Simulation summary

zinc indium gallium oxide Zn10InGa3O16 (P2/m)
functional: r2SCAN meta-GGA
magnetic moment: 0.00 μB/formula unit

Li4P2O7 (P-1)
functional: r2SCAN meta-GGA
magnetic moment: 0.00 μB/formula unit

Tl2MnSiSe4 (I-42m)
functional: DFT (PBEsol)
magnetic moment: 0.00 μB/formula unit

copper technetium chloride Cu3TcCl8 (C2)
functional: r2SCAN meta-GGA
magnetic moment: 0.00 μB/formula unit

sodium gadolinium chloride NaGdCl4 (P-1)
functional: r²SCAN+rVV10
magnetic moment: 0.00 μB/formula unit

AgCu2SbS4 (I-42m)
functional: r²SCAN+rVV10
magnetic moment: 0.00 μB/formula unit

BaY3Ru (P63/mmc)
functional: r2SCAN meta-GGA
magnetic moment: 0.59 μB/formula unit

hafnium zirconium iron arsenide Hf4ZrFeAs9 (P4/n)
functional: DFT (PBE)
remark: another spin order may be lower
magnetic moment: 1.54 μB/formula unit

intermetallic LiSn (Pm-3m)
functional: r2SCAN meta-GGA
magnetic moment: 0.00 μB/formula unit

Fe3Tl2B2 (Cmmm)
functional: SCAN+rVV10
remark: another spin order may be lower
magnetic moment: 5.91 μB/formula unit

Ba4Sr3Ca (C2/m)
functional: r2SCAN meta-GGA
magnetic moment: 0.00 μB/formula unit

CsTa(BO3)2 (R3m)
functional: r2SCAN meta-GGA
magnetic moment: 0.00 μB/formula unit

LiCuS (Fddd)
functional: HSE06 hybrid DFT
magnetic moment: 0.00 μB/formula unit

LiClO4 (Cmcm)
functional: r²SCAN+rVV10
magnetic moment: 0.00 μB/formula unit

Ba2CaRuSb3 (P21/m)
functional: r2SCAN meta-GGA
magnetic moment: 0.00 μB/formula unit

wurtzite BeTe (P63mc)
functional: r2SCAN meta-GGA
magnetic moment: 0.00 μB/formula unit

Ag3OsCl2F6 (C2/m)
functional: r2SCAN meta-GGA
magnetic moment: 0.00 μB/formula unit

intermetallic Ta2Ru3In (P4/mmm)
functional: r2SCAN meta-GGA
magnetic moment: 0.37 μB/formula unit

lead chromium rhenium oxide Pb2CrReO6 (Fm-3m)
functional: DFT (PBEsol)
remark: doubtful; another spin order may be lower
magnetic moment: 1.0 μB/formula unit

intermetallic MoZn3 (Pm-3m)
functional: r2SCAN meta-GGA
magnetic moment: 0.00 μB/formula unit

lanthanum manganese arsenide LaMnAs (P4/nmm)
functional: DFT (PBE)
remark: another spin order may be lower
magnetic moment: 1.07 μB/formula unit

intermetallic RuAg4 (R-3m)
functional: rMS-RPBEl
remark: another spin order may be lower
magnetic moment: 1.22 μB/formula unit

lanthanum manganese arsenide LaMnAs2 (I4/mmm)
functional: r2SCAN meta-GGA
magnetic moment: 0.00 μB/formula unit

Fe3Pt2 (I4/mmm)
functional: r2SCAN meta-GGA
magnetic moment: 10.17 μB/formula unit